Computed values

1. Cr2 Fe2 Ho1 Si2 (space group Pnnm): GGA-PBE conventional cell volume 191.5 Å³, number of atoms in the cell 14
2. Ir1 Pt1 Ru4 W2 (space group P1): r²SCAN conventional cell volume (24 atoms) 341.7 Å³, volume per atom 14.24 Å³
3. Mg1 Rh2 Zr3 (space group P4mm): r²SCAN conventional cell volume 113.2 Å³, number of formula units Z 1
4. Ga1 Hf2 Zn1 (space group P4/mmm): GGA-PBEsol conventional cell volume (Z = 1) 69.85 Å³
5. Co2 Se1 Te3 (space group C2/m): r2SCAN+rVV10 conventional cell volume 512.4 Å³, number of atoms in the cell 24, volume per atom 21.35 Å³
6. Al1 Au1 Zr1 (space group Pnma): r²SCAN conventional cell volume (12 atoms) 220.8 Å³
7. Au1 Lu1 Pd3 (space group P-1): GGA-PBEsol conventional cell volume 166.0 Å³, number of formula units Z 2
8. NdSF (space group P4/nmm): GGA-PBEsol conventional cell volume 103.0 Å³, number of atoms in the cell 6